Computed values

We ran DFT-r2SCAN on MnSbO2I (P21/m) (remark: not the ground state) and found that its electron effective mass is 0.91 m_e.